DFT results

1. ZnSiSb2 (space group I-42d), temperature: 600, bands: hse06, carriers: holes, doping: 19: AMSET without the carriers' screening of phonons (r2SCAN's bands fitted to HSE06's, with spin-orbit coupling) polar optical phonon scattering rate of holes in the pure crystal at 600 K 8.0 per ps, p-type Seebeck coefficient S (10¹⁹ cm⁻³, 600 K, AMSET) 309 μV/K